Calculated properties

We ran r2SCAN+D3(BJ) on TaPtSe3Te [Cm] (+1% biaxial strain in the (100) plane) and found that its longest Ta–X distance (X = first-shell neighbor) is 3.131 Å and its strain along the (100) plane normal is -1.009 %.